C7H7N13O7 (P-1) | r2SCAN+rVV10 | volume 9.5 Å3/atom
ErCsP2O7 (P2_1/c) | r²SCAN | hole effective mass along the b axis 8.8 m_0 | valence-band hole effective mass at an angle of 9° to the reciprocal axis c* 11 m_0 | effective mass of holes at 9° to the a-axis 39 m_0
Zn3TeSe2 (Cc) | r2SCAN+rVV10 | rms displacement of Zn along the a axis at 298 K 0.116 Å | rms displacement u_rms of Zn along [010] at T = 298 K 0.115 Å | Zn c-axis RMS displacement at 298 K 0.118 Å | rms displacement of Te along the a axis at 298 K 0.099 Å | rms displacement u_rms of Te along [010] at T = 298 K 0.098 Å | Te c-axis RMS displacement at 298 K 0.102 Å
AlRh2Ta (P4/mmm), -2% uniaxial strain along [110] | BEEF-vdW | volume 14.7 Å3/atom
YInP2O8 (I-4m2) | r²SCAN | electron effective mass 0.55 m_0
Sn2Be2As3P (C2) | r²SCAN | ω_LO,max 556 cm⁻¹
MnSbO2At (P2_1/m) | r2SCAN+rVV10 | ΔE_hull 97 meV atom⁻¹ | density 6.42 g/cm³ | ΔH_f (incl. SOC) -1.235 eV/atom
SnAu3Ca2 (Fmmm) | r²SCAN | unscreened plasma energy of the conduction electrons 4.58 eV | minimum unscreened plasma energy over polarizations 3.86 eV | first (lowest) plasmon energy 2.10 eV | optical transparency window width ΔE above the plasmon 0.00 eV | plasmonic quality factor −ε_1/ε_2 at 633 nm 1.2 | solar absorptance of an opaque sample 34 %
InCuBa2S4 (C222) | r²SCAN | calculated band gap 1.27 eV
Zn2CaN2 (P-3m1) | r²SCAN | density 5.39 g/cm³ | decomposition energy ΔE_d (compound minus competing phases) -95 meV atom⁻¹ | E_coh 3.47 eV/atom
BeZnS2 (Pmn2_1) | a search for surface states (r2SCAN) | calculated portion of the bandgap spanned by surface states 0.04 eV | calculated in-gap extent of occupied surface states above the bulk VBM 0.00 eV | calculated extension of empty surface states into the gap from the conduction band edge 0.04 eV
Co6NiRu (Pmm2) | MACE-MPA-0 (machine-learned potential) | bulk modulus 211 GPa
AgRh5Ca2B2 (P4/mbm) | r²SCAN | maximum ρλ over the transport axes 28.3 ×10⁻¹⁶ Ω m²
AlLaSrS4 (P2_1/m), hole transport | r2SCAN + SOC | maximum power factor divided by relaxation time at room temperature 11 ×10¹⁰ W/(m K² s) | maximum power factor divided by relaxation time at 600 K 21 ×10¹⁰ W/(m K² s) | maximum power factor divided by relaxation time at 900 K 29 ×10¹⁰ W/(m K² s)
SrGaGe (P-6m2) | r²SCAN | average atomic basin volume of strontium from Bader analysis 20.4 Å3 | average atomic basin volume of gallium from Bader analysis 24.6 Å3 | average atomic basin volume of germanium from Bader analysis 29.4 Å3
Ga3Ba6O (P2_1) | r²SCAN | magnetisation μ_0M 0.030 T | spin polarization at E_F 93 %
Ge7Si9 (Pm), As substitutional on Ge, site 1b at 0.38 0.5 1.0 | r2SCAN with HSE06 band edges (remark: further charges may be stable) | E(0/+) - E_VBM 0.96 eV | donor ionization energy (0/+) 0.03 eV
TaLi5O5 (C2/c) | r²SCAN | mean force-constant self-term for Li 72 N/m | mean force-constant self-term for Ta 712 N/m | mean force-constant self-term for O 218 N/m
Pu2Li2Br7 (P-1) | r2SCAN+rVV10 | volume 44.4 Å3/atom
Ce3NaRb4Te8 (R-3m) | r2SCAN+rVV10 | calculated band gap including spin-orbit coupling 0.00 eV
NiRb2Cl5 (I4mm), (100) facet, 7.0 Å film | PBEsol | CBM depth below vacuum 5.55 eV
Y8CO4N3 (R-3m) | r²SCAN | plasma frequency ω_p 5.29 eV | root-mean-square Fermi velocity 8.65 ×10⁵ m/s | ρλ 15.3 ×10⁻¹⁶ Ω m² | lowest free-carrier plasma energy 5.12 eV | ω_p,max 5.37 eV | resistivity × MFP along the best axis 15.0 ×10⁻¹⁶ Ω m²
Hg2GeO4 (Fddd), N substitutional on O, in equilibrium with the phases into which the crystal would decompose | r2SCAN+rVV10 with HSE06 band edges | defect formation energy at the valence band maximum (q = 0) 4.20 eV | defect formation energy at the valence band maximum (q = -1) 5.92 eV
In4PSb3 (P3m1) | SevenNet-0 (machine-learned potential) | bulk modulus 37 GPa
V2CaO6 (C2/m) | r²SCAN | average atomic basin volume of calcium from Bader analysis 12.0 Å3 | average atomic basin volume of vanadium from Bader analysis 7.2 Å3 | average atomic basin volume of oxygen from Bader analysis 16.6 Å3
Sc2S2Te (Immm), +3% biaxial strain in the (001) plane | GW (G0W0@r2SCAN) | calculated minimum direct band gap 2.539 eV
IrRhRuTi (Pmmm) | r²SCAN | calculated band gap including spin-orbit coupling 0.00 eV
NpSr4N4 (C2/m) | r2SCAN+rVV10 | effective mass of electrons at an angle of 6° to the crystallographic a axis 0.62 m_0 | electron effective mass along the b axis 0.74 m_0 | effective electron mass at 6° to the ab-plane normal 2.4 m_0
antiperovskite Sc3InN (Pm-3m), -3.6% uniaxial strain along [110], other dimensions held | PBEsol (remark: without LO-TO splitting) | top zone-centre optical mode 543 cm⁻¹
BiKP2S6 (P2_1), hole transport | r2SCAN + SOC | Seebeck coefficient S at T = 600 K and doping concentration 1e+18 cm⁻³ 700 μV K⁻¹ | Seebeck coefficient S at T = 600 K and doping concentration 1e+19 cm⁻³ 502 μV K⁻¹ | Seebeck coefficient S at T = 600 K and doping concentration 1e+20 cm⁻³ 306 μV K⁻¹ | Seebeck coefficient S at T = 600 K and doping concentration 1e+21 cm⁻³ 129 μV K⁻¹
TaLa2LiO6 (P2_1/c) | HSE06 | calculated band gap 5.63 eV
BiRbFr2F6 (P2_1/c) | r²SCAN | ΔE_hull 0.0 meV atom⁻¹ | density 5.95 g/cm³ | ΔH_f (incl. SOC) -2.753 eV/atom